First-principles data

formula  symmetry  system  functional  isomer shift at Fe nuclei relative to bcc Fe [mm/s]  Mössbauer quadrupole splitting of iron [mm/s]  electric field gradient Vzz at Fe [×10²¹ V/m²]  EFG asymmetry parameter η at the Fe site
Ti8FeNi3  P4/mmm  57Fe Mössbauer spectrum  r²SCAN  -0.25  -0.08  -0.51  0.00